First-principles data

ZrMo2Te6 (P-31m) by optB88-vdW => cell volume (9 atoms) 247.4 Å³, volume per atom 27.48 Å³
K10Au2AsP3 (P3m1, no. 156) by DFT-PBEsol => unit cell volume 512.5 Å³, number of formula units Z 1
KFe4S5 (C2/m) by DFT (r2SCAN) => cell volume V 963.2 Å³, number of formula units Z 4
Sc8Si5C (I-4, no. 82) by hybrid DFT (HSE06) => unit-cell volume (Z = 2) 520.7 Å³